[spin-polarised G₀W₀@HSE06 (with PBEsol+U's spin-orbit coupling added)] V2SiO4 in Fd-3m: splitting of the conduction edge between the spins by G0W0 from HSE06 with spin-orbit coupling = 0.00 eV, band gap by G0W0 from HSE06 with spin-orbit coupling = 3.55 eV, margin from the conduction edge up to the lowest empty d level by G0W0 from HSE06 with spin-orbit coupling = 0.00 eV
[r2SCAN+rVV10 with HSE06 band edges] tetragonal ZrH2(101)/rhombohedral BaTiF6(11-20) interface (remark: this method failed a lab check: a barrier's change between two metals on one substrate): electron barrier = 0.54 eV, hole barrier = 6.10 eV
[HSE06] Sc2HfO5 in Pnma: calculated band gap = 4.40 eV
[r2SCAN and HSE06] CuP3O9 in Cc: electronic permittivity = 3.74, ionic permittivity = 3.77, refractive index = 1.93, birefringence = 0.164, reflectance below the gap = 0.101, electronic polarisability = 17.4 Å³ per formula unit
[HSE06+D3] TeSe2 in P-3m1: formation energy = 0.03 eV/atom
[r2SCAN+rVV10] sulvanite Cu3VS4 in P-43m, temperature: 300, grain: 50: lattice thermal conductivity in its best direction at 300 K by the Boltzmann equation in r2SCAN = 10.85 W/(m K), mean lattice thermal conductivity with one isotope of each element at 300 K by the Boltzmann equation in r2SCAN = 10.97 W/(m K), share of the heat-carrying phonons' scattering that is by four-phonon collisions at 300 K by the Boltzmann equation in r2SCAN = 13.6 %, free path beyond which half of the heat is carried at 300 K by the Boltzmann equation in r2SCAN = 171.9 nm, lattice thermal conductivity along a at 300 K by the Boltzmann equation in r2SCAN = 10.85 W/(m K), lattice thermal conductivity along b at 300 K by the Boltzmann equation in r2SCAN = 10.85 W/(m K)
[PBEsol] RhNi4 in I4/mmm, (001)-plane biaxial strain: -2%: density of states within about 0.2 eV of the Fermi level = 1.579 states/eV per atom, spin polarisation near the Fermi level = -53.44 %, largest spin moment on one atom = 0.658 μB, orbital moment of the most magnetic element = 0.047 μB, energy relative to the unstrained cell = 8.793 meV/atom, mean in-plane stress, positive in tension = -6.515 GPa
[r²SCAN] Mg3Au4Al7 in C2/m: formation energy = -0.37 eV/atom